Computed values

hexagonal La2Ni2AsP (space group #187) | r²SCAN | energy above the convex hull: 30 meV/atom | cohesive energy Ec: 5.12 eV/atom | density of states at the Fermi level: 0.35 per eV per atom | unrenormalised electronic heat capacity coefficient: 4.98 mJ/(mol K²) | theoretical density: 6.98 g/cm3
Ti3NbIn2 (space group P4/mmm) | r²SCAN | energy above the convex hull: 24 meV/atom | cohesive energy Ec: 4.42 eV/atom | density of states at the Fermi level: 0.55 per eV per atom | unrenormalised electronic heat capacity coefficient: 7.80 mJ/(mol K²) | theoretical density: 6.95 g/cm3
tetragonal GdScGe (space group #139) | r²SCAN | energy above the convex hull: 21 meV/atom | cohesive energy Ec: 4.82 eV/atom | density of states at the Fermi level: 0.44 per eV per atom | unrenormalised electronic heat capacity coefficient: 3.12 mJ/(mol K²) | theoretical density: 6.45 g/cm3
tetragonal CaRuP (space group #129) | PBEsol+DMFT | Sommerfeld coefficient γ: 5.967 mJ/(mol K²)